We ran r2SCAN on Ti₄Fe₂O (space group Fd3̄m) and found that its plasma frequency is 1.49 eV, its RMS Fermi velocity is 1.84 ×10⁵ m/s, its product of resistivity and mean free path is 44.1 ×10⁻¹⁶ Ω m² and its spin polarization of the current is 8 %.

We ran r2SCAN on SnTaS2 (space group P-6m2) and found that its ΔE_f is -0.94 eV atom⁻¹.

We ran r2SCAN+rVV10 on dicesium trisulfide (Cs₂S₃) (space group Cmc2₁) (at 300 kelvin) and found that its κ_ph is 0.68 W/m·K, its isotopically pure lattice thermal conductivity is 0.68 W/m·K, its κ_ph with boundary scattering for 100 nm grains is 0.56 W/m·K, its lattice thermal diffusivity is 0.59 mm²/s, its constant-volume heat capacity is 1.16 MJ/(m³ K) and its mode-heat-capacity-weighted average anharmonic linewidth as a percentage of frequency is 6.0.

We ran r2SCAN+rVV10 with HSE06 band edges on the indium antimonide (100) (F4̄3m)/copper aluminum oxide (011̄2) (R3̄m) heterojunction and found that its valence band offset of InSb with respect to CuAlO₂ is 2.03 eV and its conduction band offset of InSb with respect to CuAlO₂ is -1.38 eV.

When LiHS (space group Ama2) is calculated with r2SCAN+D4, the frequency of the lowest Γ-point optical mode (negative values denote imaginary frequencies) is 134.2 1/cm, the average electronic part of the relative permittivity is 3.004 and the long-wavelength refractive index n_∞ averaged over polarisation directions is 1.733.

When Sr₃Se₂S (space group P3̄m1) is calculated with r2SCAN+rVV10, the avg. Bader vol. (Sr) is 19.3 Å^3, the avg. Bader vol. (Se) is 40.6 Å^3 and the avg. Bader vol. (S) is 36.9 Å^3.

We ran r2SCAN+rVV10 on CmS₂Br₂ (space group C2/m) and found that its CBM effective mass is 10.00 m₀.

We ran r2SCAN+U on Rb₈Fe₂O₇(100) (space group P2₁/c) (top layer O, then Rb) and found that its displacement of surface oxygen atoms away from the middle of the slab is -0.21 angstrom.

We ran r2SCAN on α-Sr₂VO₄ and found that its net magnetic moment μ is 0.14 μB per atom.

When In₂Al₂NP₃ (space group Amm2) (under biaxial strain of -4.5% in the (001) plane, other dimensions fixed) is calculated with MACE-MPA-0+D3(BJ) (machine-learned potential), the frequency of the lowest Γ-point optical mode (negative values denote imaginary frequencies) is 46.16 1/cm.

We ran PBEsol on Ti₂Rh₂Co₃Ni (space group Fmmm) (+1.2% axial strain in the [001] direction) and found that its frequency of the lowest Γ-point optical mode (negative values denote imaginary frequencies) is 107.0 1/cm.

We ran r2SCAN+rVV10 on Rb2La2PaSe6 (space group C2/m) and found that its net magnetic moment μ is 0.09 μB per atom.

When orthorhombic CoTe2 (space group Pnnm) is calculated with r2SCAN, the d_NN(Co–Te) is 2.62 angstrom.

When TaW7 (space group Pm-3) is calculated with PBEsol, the average DOS within approximately ±0.4 eV of the Fermi level is 0.545 states/eV per atom, the G_Hill is 126.7 GPa, the Hill-averaged Young's modulus is 333.4 GPa, the elastic tensor component C11 is 600.6 GPa, the elastic tensor component C12 is 152.0 GPa and the elastic tensor component C44 is 84.73 GPa.

When the (0001) surface of Gd2CBr (space group P63/mmc) (ending in Gd over C and, on the other side, ending in Br over Gd) is calculated with r2SCAN, the average surface energy of the two slab faces is 0.55 J/m^2 and the average tensile surface stress (τ_11 + τ_22)/2 is 0.1 N/m.

When a self-localized hole in RbSmMo₂O₈ (space group Pbcn) is calculated with r2SCAN, the trapping energy E_trap is 0.86 eV, the E_t − E_v is 2.36 eV and the lattice distortion energy is 1.50 eV.